Computed values

SrCl2·6H2O (space group P321), electrons | r2SCAN with spin–orbit coupling | thermopower at 600 K for a doping level of 1e+18 cm⁻³ -486 μV/K | thermopower at 600 K for a doping level of 1e+19 cm⁻³ -290 μV/K | thermopower at 600 K for a doping level of 1e+20 cm⁻³ -118 μV/K
MoSb$_{2}$Se (space group #14) | DFT (r2SCAN) | imaginary part of the interband dielectric function at 0.5 eV 19 | imaginary part of the interband dielectric function at 0.75 eV 7.3 | imaginary part of the interband dielectric function at 1 eV 4.3 | imaginary part of the interband dielectric function at 1.25 eV 7.9 | imaginary part of the interband dielectric function at 1.5 eV 11 | imaginary part of the interband dielectric function at 2 eV 17
Ca$_{4}$Ag$_{3}$Au (space group #25) | DFT (r2SCAN) (remark: metallic, and in good metals electrons carry most of the heat) | K/G 2.53 | v$_{l}$ 3.45 km s⁻¹ | S-wave velocity V$_{S}$ 1.75 km s⁻¹ | average sound velocity 1.97 km s⁻¹ | Debye temperature T$_{D}$ 197 K | minimum lattice thermal conductivity 0.44 W/m-K
ordered YMg$_{0.25}$Zn$_{0.75}$ (space group #47) | DFT (r2SCAN) | unscreened Drude plasma energy 3.69 eV | smallest principal Drude plasma energy ħω_p 3.49 eV | ħω of the lowest plasmon 12.48 eV | absorptance averaged over the solar spectrum in the opaque limit 48 % | T$_{lum}$ (film thickness 10 nm) 27 % | hyperbolic bandwidth 0.00 eV
Se2F (space group P1) | DFT (r2SCAN) | NLO coefficient d$_{powder}$ 35.8 pm/V | largest second-harmonic generation d coefficient for all-parallel polarisations 71.3 pm/V | Miller's rule coefficient Δ 0.148 pm/V
Sr$_{6}$PdBi$_{2}$ (space group #189) | r2SCAN+rVV10 | closest Sr–Pd contact distance 3.25 Å | closest Sr–Bi contact distance 3.43 Å
CaCuZn11 (space group C2/m) | DFT (r2SCAN) | mean Bader atomic volume of calcium 13.5 Å3 | mean Bader atomic volume of copper 14.1 Å3 | mean Bader atomic volume of zinc 15.3 Å3
Ba$_{3}$Ce$_{2}$PuO$_{9}$ (space group #164) | DFT (r2SCAN) | magnetic moment at the Pu site 3.55 Bohr magnetons
CsCl-type FeAl | DFT-PBEsol | density 5.907 g cm⁻³ | mean nearest-neighbor separation 2.473 Å | a-axis lattice constant 2.856 Å | shortest interatomic distance involving Fe 2.473 Å; vs measured: density 5.5 g/cm³ (B2), a = 2.91 Å (B2)
MgV$_{3}$O$_{8}$ (space group #8) | r2SCAN+U | conduction-band effective mass along b 1.9 m₀ | electron effective mass at 3° from the normal to the bc plane 5.3 m₀ | electron effective mass m$_{e}$* at 3° from c 24 m₀
Ca2Ir4GaSi3 (space group P-4m2) | DFT (r2SCAN) | hyperbolic bandwidth 0.00 eV | avg. Im ε$_{inter}$ for λ from 800 to 2500 nm 37
MgNbGa$_{2}$ (space group #123) | MACE-MPA-0 (machine-learned potential) | average volume per atom 16.7 A^3/atom
Ba$_{2}$MnTiO$_{6}$ (space group #166) | r2SCAN+U shifted to the HSE06 gap | lowest photon energy with direct absorption coefficient α$_{dir}$ ≥ 1 μm⁻¹ 3.17 eV | calculated offset of the absorption onset above the band gap 0.17 eV | lowest photon energy with direct absorption coefficient α$_{dir}$ ≥ 10 μm⁻¹ 3.43 eV | α at 589 nm (direct transitions only) 0.00 per μm | theoretical maximum power conversion efficiency of a 0.5 μm thick solar cell from direct absorption 3.1 %
La3Ru2Sn3 (space group C2/m) | DFT (r2SCAN) | shear modulus μ 33.7 GPa | Young's modulus of elasticity 87.0 GPa | Poisson's ratio (μ) 0.29 | density 7.76 g cm⁻³ | bulk modulus 67.6 GPa | universal anisotropy 1.3
a-TeO$_{2}$, point defect Mo$_{\mathrm{Te}}$ | hybrid DFT (HSE06) (remark: this method missed its lab check; a learned potential made the glass; only 3 of 6 sites gave a value) | SD of vertical charge transition level from E$_{VBM}$ across defect sites (q: +1 → 0) 0.39 eV
amorphous germanium-antimony-selenium (35 at.% Ge, 8 at.% Sb and 57 at.% Se) | r2SCAN+rVV10 (remark: a learned potential made the glass) | constant-volume specific heat (harmonic approximation, 500 K) 0.305 kJ/(kg K) | constant-volume specific heat (harmonic approximation, 600 K) 0.307 kJ/(kg K)